First-principles data

BaAg2SiS4 (space group I222) | r2SCAN | C44: 19.3 GPa | C55: 19.8 GPa | C66: 26.7 GPa
MgCo2SbO6 (space group R3) | r²SCAN+U | C15: -3.8 GPa
LaCu2ZnAl (space group I-4m2) | r2SCAN (remark: elastically unstable) | C11: 119 GPa | C12: 55.3 GPa | C13: 80.1 GPa | C33: 100 GPa | C44: 40.7 GPa | C66: -5.9 GPa
Hf3TiRh2 (space group P4mm) | r2SCAN | C11: 236 GPa | C12: 125 GPa | C13: 126 GPa | C33: 211 GPa | C44: 80.8 GPa | C66: 71.0 GPa
Ca2PdAuAs2 (space group P-6m2) | r2SCAN | C11: 159 GPa | C12: 95.7 GPa | C13: 30.3 GPa | C33: 83.8 GPa | C44: 24.2 GPa
MnPd4Au7 (space group P-1) | r2SCAN | C24: 0.2 GPa | C25: -14.0 GPa | C26: 0.7 GPa | C34: 0.9 GPa | C35: -3.2 GPa | C36: -1.2 GPa
Rh3PtZn4 (space group R-3m) | r2SCAN | C11: 327 GPa | C12: 142 GPa | C13: 123 GPa | C33: 345 GPa | C44: 73.4 GPa | C14: -26.9 GPa
HfCoNiPt (space group Pmmm) | r2SCAN | C11: 303 GPa | C12: 153 GPa | C13: 140 GPa | C22: 319 GPa | C23: 170 GPa | C33: 352 GPa
Ba2CaAs2 (space group P21/c) | r²SCAN+rVV10 | C46: 1.3 GPa
ZnGa5Al6 (space group C2/m) | r2SCAN | C11: 93.3 GPa | C12: 60.0 GPa | C13: 67.7 GPa | C22: 95.4 GPa | C23: 73.3 GPa | C33: 94.6 GPa
NbRhPtZn (space group I-4m2) | r2SCAN | C11: 276 GPa | C12: 217 GPa | C13: 178 GPa | C33: 368 GPa | C44: 83.7 GPa | C66: 167 GPa
C9H19NO7 (space group P1) | r²SCAN+rVV10 | C24: -4.4 GPa | C25: -0.1 GPa | C26: 11.4 GPa | C34: 1.1 GPa | C35: -1.7 GPa | C36: -0.5 GPa